Formula	Space group	Theory	Cell volume [Å³]	Number of formula units Z	Volume per atom [Å³]
C$_{12}$H$_{11}$BrN$_{2}$O$_{2}$S	No. 2	r2SCAN+rVV10	611.9	2	10.55